r²SCAN gives the (0001) surface of Ba2InRuO6 (P-3m1) (ending in half a plane of In over 3 O, from the bulk band edges) a surface ionization potential of 4.75 eV. HSE06 gives the (010) HgCu2SiTe3Se surface (No. 8) (terminated by CuTe over HgSiTeSe, from the bulk band edges) a surface ionization potential of 5.48 eV.